Calculated properties

With r2SCAN with spin–orbit coupling, we obtain for CdZnSe2 (I-42d, no. 122) a undoped Seebeck coefficient with scattering by density of states (900 K) of -715 μV/K.
Calculations on SrReGe (P4/nmm, no. 129) with GAM yield a lowest optical phonon at the zone centre (negative if imaginary) of -86.23 cm⁻¹.
Calculations on RbIn5S8 (C2/m, no. 12) with r2SCAN meta-GGA yield an energy above hull of 0.0 meV/atom, a cohesive energy of 3.49 eV/atom and a density of 4.50 g/cm³.
With r2SCAN with spin–orbit coupling, we obtain for valence-band holes in CaSbAsO6 (P-31c, no. 163) (remark: The holes are so heavy that they may hop rather than move in bands, which the calculation assumes) a highest power factor over relaxation time (300 K) of 14 ×10¹⁰ W/(m K² s).
With r2SCAN meta-GGA, we obtain for Mg3Ga4Al4 (Immm, no. 71) an electrons per atom (filled shells, Ga 4s) of 1.2, a band centre from the Fermi level (filled shells, Ga 4s) of -6.73 eV, an electrons per atom (filled shells, Ga 4p) of 2.8, a band centre from the Fermi level (filled shells, Ga 4p) of -3.36 eV, an electrons per atom (filled shells, Al 3p) of 2.2 and a band centre from the Fermi level (filled shells, Al 3p) of -4.37 eV.
With r2SCAN meta-GGA, we obtain for BaMgGe (P4/nmm, no. 129) an electrons per atom (filled shells, Ba 5p) of 6.0, a band centre from the Fermi level (filled shells, Ba 5p) of -14.17 eV, an electrons per atom (filled shells, Ge 4s) of 1.7, a band centre from the Fermi level (filled shells, Ge 4s) of -8.02 eV, an electrons per atom (filled shells, Ge 4p) of 4.4 and a band centre from the Fermi level (filled shells, Ge 4p) of -1.76 eV.
Calculations on (H6IO6)(HSO4) (P-1, no. 2) with r2SCAN+rVV10 yield an energy of formation of -0.9 eV per atom.
With r2SCAN+rVV10 shifted to the HSE06 gap, we obtain for C14H14BrNO4 (P21, no. 4) a refractive index at long wavelengths of 1.70, an electronic permittivity of 2.88, a refractive index at 589 nm of 1.73, a birefringence at long wavelengths of 0.047, a birefringence at 589 nm of 0.050 and a Abbe number of 30.